Simulation summary

| Crystal | Symmetry | Method | Remark | Piezoelectric stress coefficient e14 [C m⁻²] | Piezoelectric stress coefficient e16 [C m⁻²] | Piezoelectric stress coefficient e21 [C m⁻²] | Piezoelectric stress coefficient e22 [C m⁻²] | Piezoelectric stress coefficient e23 [C m⁻²] | Piezoelectric stress coefficient e25 [C m⁻²] |
|---|---|---|---|---|---|---|---|---|---|
| BaCrTeO6 | C2 | r²SCAN and HSE06 | signs depend on the cell's orientation | 0.16 | 0.57 | -0.05 | 0.43 | 0.17 | 0.05 |